First-principles data

rSCAN gives SnHfScN in No. 187 a unit-cell volume (8 atoms) of 133.1 Å³.
DFT-LDA predicts that low-cristobalite AlPO4 in No. 20 has a unit-cell volume (Z = 4) of 321.4 Å³.